Simulation summary

Formula & Space group & System & Theory & Remark & Surface ionization energy [eV] \\
\hline
palladium gold fluoride (PdAuF$_5$) & P$\bar{1}$ & (01$\bar{1}$)-oriented surface, F-terminated, with F and PdAuF beneath, from the bulk band edges & DFT (r2SCAN) & - & 7.43 \\
La3CrN5 & I4/mcm & (100) surface, ending in La over 2 N, from the bulk band edges & DFT (r2SCAN) & The ionisation energy lies outside the usual range, so it may be wrong & 1.74 \\